Simulation summary

Calculations on ordered YSn0.5Si0.5 (space group P21/m) with DFT-r2SCAN yield a real part of the dielectric function at 633 nm of 7.7 and an imaginary permittivity ε″ at 633 nm of 13. Calculations on the Y-Cu-In compound YCu4In8 (space group I4/mmm) with DFT-r2SCAN yield a real part of the dielectric function at 633 nm of -25 and an imaginary permittivity ε″ at 633 nm of 35. With DFT-r2SCAN, we obtain for Al3Cu2NiZr2Hf (space group Amm2) a real part of the dielectric function at 633 nm of 0.85 and an imaginary permittivity ε″ at 633 nm of 22. With DFT-r2SCAN, we obtain for Ag5AtF4 (space group C2/m) a real part of the dielectric function at 633 nm of 6.6 and an imaginary permittivity ε″ at 633 nm of 1.8.